Simulation summary

Compound  Space group  Method  Result
Zr4AlC2S  P-6m2  DFT-r2SCAN  plasma frequency 2.95 eV; rms Fermi velocity 4.95 ×10⁵ m/s; resistivity times mean free path 28.7 ×10⁻¹⁶ Ω m²; lowest plasma frequency 1.81 eV; highest plasma frequency 3.37 eV; resistivity times mean free path along best axis 22.3 ×10⁻¹⁶ Ω m²
Ba2Pd3As2  P21/c  r2SCAN+rVV10  plasma frequency 1.16 eV; rms Fermi velocity 2.97 ×10⁵ m/s; resistivity times mean free path 117 ×10⁻¹⁶ Ω m²; lowest plasma frequency 0.76 eV; highest plasma frequency 1.50 eV; resistivity times mean free path along best axis 81.0 ×10⁻¹⁶ Ω m²
La2RhIr  Amm2  DFT-r2SCAN  plasma frequency 2.41 eV; rms Fermi velocity 4.62 ×10⁵ m/s; resistivity times mean free path 42.0 ×10⁻¹⁶ Ω m²; lowest plasma frequency 1.91 eV; highest plasma frequency 3.11 eV; resistivity times mean free path along best axis 29.1 ×10⁻¹⁶ Ω m²
LaY3Co2  C2/m  DFT-r2SCAN  plasma frequency 1.49 eV; rms Fermi velocity 1.77 ×10⁵ m/s; resistivity times mean free path 41.9 ×10⁻¹⁶ Ω m²; lowest plasma frequency 1.32 eV; highest plasma frequency 1.67 eV; resistivity times mean free path along best axis 35.6 ×10⁻¹⁶ Ω m²
Rh2TiGe  I4/mmm  DFT-r2SCAN  plasma frequency 2.93 eV; rms Fermi velocity 3.99 ×10⁵ m/s; resistivity times mean free path 28.4 ×10⁻¹⁶ Ω m²; lowest plasma frequency 1.93 eV; highest plasma frequency 4.28 eV; resistivity times mean free path along best axis 15.0 ×10⁻¹⁶ Ω m²
NiCu2Ga8  C2/m  DFT-r2SCAN  plasma frequency 7.10 eV; rms Fermi velocity 9.28 ×10⁵ m/s; resistivity times mean free path 9.72 ×10⁻¹⁶ Ω m²; lowest plasma frequency 6.24 eV; highest plasma frequency 7.81 eV; resistivity times mean free path along best axis 7.98 ×10⁻¹⁶ Ω m²
monoclinic AgRuSbO₆  C2/c  DFT-r2SCAN  plasma frequency 0.31 eV; rms Fermi velocity 1.54 ×10⁵ m/s; resistivity times mean free path 903 ×10⁻¹⁶ Ω m²; lowest plasma frequency 0.19 eV; highest plasma frequency 0.41 eV; resistivity times mean free path along best axis 594 ×10⁻¹⁶ Ω m²
Sc2Pd8Au  C2/m  DFT-r2SCAN  plasma frequency 4.22 eV; rms Fermi velocity 5.56 ×10⁵ m/s; resistivity times mean free path 16.5 ×10⁻¹⁶ Ω m²; lowest plasma frequency 3.87 eV; highest plasma frequency 4.76 eV; resistivity times mean free path along best axis 13.3 ×10⁻¹⁶ Ω m²
monoclinic Y₃In₂Al₂  C2/m  DFT-r2SCAN  plasma frequency 2.96 eV; rms Fermi velocity 3.49 ×10⁵ m/s; resistivity times mean free path 21.2 ×10⁻¹⁶ Ω m²; lowest plasma frequency 2.64 eV; highest plasma frequency 3.47 eV; resistivity times mean free path along best axis 15.7 ×10⁻¹⁶ Ω m²
tetragonal Ba₂LaF₈  I4/mmm  DFT-r2SCAN  plasma frequency 0.46 eV; rms Fermi velocity 0.49 ×10⁵ m/s; resistivity times mean free path 126 ×10⁻¹⁶ Ω m²; lowest plasma frequency 0.26 eV; highest plasma frequency 0.53 eV; resistivity times mean free path along best axis 94.1 ×10⁻¹⁶ Ω m²
orthorhombic Sr₃Zn₄Ga₄  Immm  DFT-r2SCAN  plasma frequency 4.62 eV; rms Fermi velocity 6.51 ×10⁵ m/s; resistivity times mean free path 15.4 ×10⁻¹⁶ Ω m²; lowest plasma frequency 3.80 eV; highest plasma frequency 5.33 eV; resistivity times mean free path along best axis 11.3 ×10⁻¹⁶ Ω m²
monoclinic Ba₆RhPd₃  P2₁/c  DFT-r2SCAN  plasma frequency 1.85 eV; rms Fermi velocity 2.82 ×10⁵ m/s; resistivity times mean free path 43.5 ×10⁻¹⁶ Ω m²; lowest plasma frequency 1.49 eV; highest plasma frequency 2.11 eV; resistivity times mean free path along best axis 34.9 ×10⁻¹⁶ Ω m²
trigonal CaAlSi₂  P3̄m1  DFT-r2SCAN  plasma frequency 2.64 eV; rms Fermi velocity 5.97 ×10⁵ m/s; resistivity times mean free path 44.8 ×10⁻¹⁶ Ω m²; lowest plasma frequency 1.57 eV; highest plasma frequency 3.03 eV; resistivity times mean free path along best axis 35.7 ×10⁻¹⁶ Ω m²
CrRh12Ir3  P4/mmm  DFT-r2SCAN  plasma frequency 6.93 eV; rms Fermi velocity 4.82 ×10⁵ m/s; resistivity times mean free path 5.34 ×10⁻¹⁶ Ω m²; lowest plasma frequency 5.95 eV; highest plasma frequency 7.37 eV; resistivity times mean free path along best axis 4.73 ×10⁻¹⁶ Ω m²
orthorhombic LaY₃Al₂  Pmc2₁  DFT-r2SCAN  plasma frequency 1.85 eV; rms Fermi velocity 2.10 ×10⁵ m/s; resistivity times mean free path 31.6 ×10⁻¹⁶ Ω m²; lowest plasma frequency 1.69 eV; highest plasma frequency 2.06 eV; resistivity times mean free path along best axis 28.1 ×10⁻¹⁶ Ω m²
cubic TiMnFeGa  F4̄3m  DFT-r2SCAN  plasma frequency 4.39 eV; rms Fermi velocity 4.47 ×10⁵ m/s; resistivity times mean free path 12.8 ×10⁻¹⁶ Ω m²; spin polarisation of current 71 %
orthorhombic Hf₃Cu₂Ge₃  Cmcm  DFT-r2SCAN  plasma frequency 3.27 eV; rms Fermi velocity 3.95 ×10⁵ m/s; resistivity times mean free path 19.4 ×10⁻¹⁶ Ω m²; lowest plasma frequency 2.98 eV; highest plasma frequency 3.60 eV; resistivity times mean free path along best axis 15.8 ×10⁻¹⁶ Ω m²
tetragonal Ni₂IrGe  P4/mmm  DFT-r2SCAN  plasma frequency 3.35 eV; rms Fermi velocity 3.60 ×10⁵ m/s; resistivity times mean free path 17.7 ×10⁻¹⁶ Ω m²; lowest plasma frequency 3.12 eV; highest plasma frequency 3.47 eV; resistivity times mean free path along best axis 17.5 ×10⁻¹⁶ Ω m²
ScHf2Ni9  P4/mmm  DFT-r2SCAN  plasma frequency 3.19 eV; rms Fermi velocity 3.41 ×10⁵ m/s; resistivity times mean free path 24.5 ×10⁻¹⁶ Ω m²; lowest plasma frequency 3.10 eV; highest plasma frequency 3.24 eV; resistivity times mean free path along best axis 24.1 ×10⁻¹⁶ Ω m²
hexagonal CaNi₂Zn₉  P6/mmm  DFT-r2SCAN  plasma frequency 5.00 eV; rms Fermi velocity 5.91 ×10⁵ m/s; resistivity times mean free path 12.9 ×10⁻¹⁶ Ω m²; lowest plasma frequency 4.87 eV; highest plasma frequency 5.24 eV; resistivity times mean free path along best axis 9.97 ×10⁻¹⁶ Ω m²
monoclinic Pt₂AuAl₄  C2/m  DFT-r2SCAN  plasma frequency 6.40 eV; rms Fermi velocity 9.38 ×10⁵ m/s; resistivity times mean free path 11.9 ×10⁻¹⁶ Ω m²; lowest plasma frequency 3.77 eV; highest plasma frequency 8.10 eV; resistivity times mean free path along best axis 8.06 ×10⁻¹⁶ Ω m²
monoclinic TaW₄Mo  P2₁/m  DFT-r2SCAN  plasma frequency 6.36 eV; rms Fermi velocity 8.34 ×10⁵ m/s; resistivity times mean free path 10.7 ×10⁻¹⁶ Ω m²; lowest plasma frequency 6.15 eV; highest plasma frequency 6.47 eV; resistivity times mean free path along best axis 10.5 ×10⁻¹⁶ Ω m²
SrLaY2Se4  P2/m  r2SCAN+rVV10  plasma frequency 4.33 eV; rms Fermi velocity 6.63 ×10⁵ m/s; resistivity times mean free path 18.3 ×10⁻¹⁶ Ω m²; lowest plasma frequency 4.21 eV; highest plasma frequency 4.51 eV; resistivity times mean free path along best axis 17.2 ×10⁻¹⁶ Ω m²
cubic YRh₂Sn  Fm3̄m  DFT-r2SCAN  plasma frequency 4.33 eV; rms Fermi velocity 5.19 ×10⁵ m/s; resistivity times mean free path 14.6 ×10⁻¹⁶ Ω m²; spin polarisation of current 56 %